With r²SCAN with HSE06's shift, we obtain for amorphous Se₀.₅₇As₀.₃₁Sb₀.₀₇Ge₀.₀₅ (remark: a learned potential made the glass) an index of refraction at 1550 nm of 2.876. Calculations on amorphous Te₀.₆₈Si₀.₂₁In₀.₁₁ with r²SCAN with HSE06's shift (remark: a learned potential made the glass) yield an index of refraction at 1550 nm of 3.219. With r²SCAN with HSE06's shift, we obtain for amorphous Ge₀.₄₉Te₀.₂₉Se₀.₁₄Si₀.₀₈ (remark: a learned potential made the glass) an index of refraction at 1550 nm of 4.073.